Calculated properties

Q: What does SevenNet-0 (machine-learned potential) give for tetragonal Ba₄MgSn [P4/mmm]?
A: The lowest optical phonon at the zone centre (negative if imaginary) is 19.54 cm⁻¹.